crystal & symmetry & functional & B/G ratio & vl [km/s] & vt [km/s] & mean sound speed [km/s] & Debye temperature θD [K] & κL,min [W/m·K] \\
\hline
SrCa2WN4 & Pmn21 & r2SCAN & 3.00 & 5.02 & 2.41 & 2.71 & 311 & 0.81 \\